DFT results

compound  symmetry  case  method  remark  result
film of cubic Ca(111) on orthorhombic Sr2PdO3(001)  -  -  r2SCAN+rVV10  this method failed a lab check: work of separation  ideal work of separation 1.54 J m-2
P42/mnm TiO2(100) on R-3m Sr2NBr(10-11)  -  -  r2SCAN+rVV10  -  ideal work of separation 0.70 J m-2; d_min (film–substrate) 2.60 Å; interface dipole 1.93 eV
HfMoN2  P-6m2, hexagonal  -  AM05  -  near-Fermi-level density of states (DOS, window half-width ≈ 0.4 eV) 0.449 states/eV per atom
C3IN  P2_1/m, monoclinic  pressure: 1.5 GPa  rVV10  -  minimum optical phonon frequency ω_min at the Γ point (imaginary modes negative) 45.54 cm⁻¹